Simulation summary

With r2SCAN, we obtain for tetragonal SrTe2 (strontium telluride) [I4/mcm] a unit cell volume (12 atoms) of 422.8 Å³.
With HSE06, we obtain for orthorhombic ordered Si0.5Ge0.5 [Amm2] a cell volume of 342.6 Å³ and a number of atoms in the cell of 16.
Calculations on Mg2AlBiO6 [R3] with PBEsol yield a cell volume V (hexagonal axes) of 323.0 Å³ and a number of atoms in the cell of 30.
With HSE06, we obtain for rhombohedral rubidium tin bromide [R-3c] a unit cell volume (hexagonal axes) of 1155 Å³ and a number of formula units Z of 6.
Calculations on BiPtSe [P-3m1] with r2SCAN+rVV10 yield a unit cell volume of 154.6 Å³ and a number of atoms in the cell of 6.
With r2SCAN, we obtain for orthorhombic Zr3Ge (zirconium germanide) [Cmcm] a unit cell volume (16 atoms) of 341.0 Å³.
With r2SCAN, we obtain for tetragonal V2Al intermetallic [I4/mmm] a unit cell volume of 84.10 Å³ and a number of atoms in the cell of 6.
Calculations on tetragonal Mg4RbP2As [P4/mmm] with PET-OMat-S+D3(BJ) (machine-learned potential) yield a cell volume V (8 atoms) of 191.3 Å³.
With SCAN+rVV10, we obtain for trigonal Al3InP3As [P3m1] a conventional cell volume of 176.8 Å³, a number of formula units Z of 1 and a volume per atom of 22.10 Å³.
Calculations on hexagonal barium selenide [P6_3/mmc] with SevenNet-0 (machine-learned potential) yield a cell volume V (Z = 2) of 151.0 Å³ and a volume per atom of 37.74 Å³.
Calculations on tetragonal PtHg intermetallic [P4/mmm] with r2SCAN+D4 yield a unit cell volume (Z = 1) of 34.82 Å³.
With PBEsol, we obtain for alpha-gallium a unit cell volume of 152.7 Å³ and a number of atoms in the cell of 8.
Calculations on tetragonal KHI2 [I4/mcm] with SevenNet-0 (machine-learned potential) yield a unit cell volume (16 atoms) of 621.7 Å³.
Calculations on trigonal MnMgTeO6 [P312] with r2SCAN+U yield a unit-cell volume of 97.02 Å³ and a number of atoms in the cell of 9.
Calculations on cubic Tb4PtGa12 intermetallic [Im-3m] with r2SCAN yield a cell volume (Z = 2) of 629.3 Å³.
With LDA, we obtain for rock salt indium nitride [Fm-3m] a unit cell volume of 99.21 Å³ and a number of formula units Z of 4.